Calculated properties

1. trigonal Mn<sub>3</sub>O<sub>8</sub> (manganese oxide) [P-3]: r²SCAN+U volume of the unit cell (Z = 1) 145.5 Å³
2. WNi3 [I4/mmm]: r2SCAN meta-GGA volume of the unit cell 92.72 Å³, number of formula units Z 2, volume per atom 11.59 Å³
3. orthorhombic WRuO<sub>4</sub> (tungsten ruthenium oxide) [Cmmm]: PW91 volume of the unit cell 133.2 Å³, number of atoms in the cell 12
4. WSn4C5 [P3m1]: r²SCAN+rVV10 volume of the unit cell (10 atoms) 153.9 Å³